We ran PET-OMAD-S (machine-learned potential) on ordered Hf0.5Zr0.5Si (Pmc21, #26) and found that its volume of the conventional unit cell (8 atoms) is 136.0 Å³ and its volume per atom is 17.00 Å³.

When copper ruthenium oxide (CuRuO4) (P2/c, #13) is calculated with r2SCAN+rVV10, the unit cell volume is 119.0 Å³, the number of atoms in the cell is 12 and the volume per atom is 9.920 Å³.

We ran PET-OMat-S (machine-learned potential) on intermetallic Pd5Ag (C2/m, #12) and found that its unit cell volume (12 atoms) is 188.4 Å³.

We ran DFT-PBEsol on scandium lanthanum oxide (ScLaO3) (C2/c, #15) and found that its unit-cell volume (Z = 8) is 523.0 Å³.

We ran DFT-PBEsol on half-Heusler LuNiSb and found that its conventional cell volume is 236.5 Å³, its number of formula units Z is 4 and its volume per atom is 19.71 Å³.

We ran r2SCAN+rVV10 on cobalt manganese telluride (CoMn3Te4) (I-42m, #121) and found that its unit cell volume is 447.4 Å³, its number of atoms in the cell is 16 and its volume per atom is 27.96 Å³.

When La4AgAl (P4/mmm) is calculated with PET-OMat-S (machine-learned potential), the unit cell volume is 184.5 Å³, the number of formula units Z is 1 and the volume per atom is 30.76 Å³.

When LaCoHf2N4 (C2/m) is calculated with DFT-r2SCAN, the unit cell volume is 222.6 Å³ and the number of atoms in the cell is 16.

We ran r2SCAN+rVV10 on Ni2TeSe3 (R-3m, #166) and found that its cell volume (hexagonal axes) is 731.4 Å³ and its number of formula units Z is 6.

We ran PET-OMat-S (machine-learned potential) on strontium iridium oxide (Sr2IrO4) (I4/mmm, #139) and found that its unit cell volume (14 atoms) is 199.4 Å³.

We ran DFT-r2SCAN on strontium osmium oxide (SrOs2O6) (Amm2, #38) and found that its unit cell volume (18 atoms) is 238.7 Å³.

When intermetallic PdNi2Cd3 (P4/mmm, #123) is calculated with DFT-PBEsol, the unit cell volume (6 atoms) is 90.49 Å³.

We ran rSCAN on potassium hafnium hydride (K2HfH6) (P-62m, #189) and found that its cell volume (9 atoms) is 111.0 Å³.

We ran DFT-r2SCAN on palladium telluride (PdTe5) (Cmmm, #65) and found that its unit cell volume is 373.5 Å³, its number of formula units Z is 2 and its volume per atom is 31.12 Å³.

We ran DFT-r2SCAN on D022 NbNi3 and found that its conventional cell volume (8 atoms) is 96.40 Å³.

We ran r2SCAN+U on LiLa2MnO6 (R-3) and found that its cell volume V (hexagonal axes) is 342.6 Å³ and its number of atoms in the cell is 30.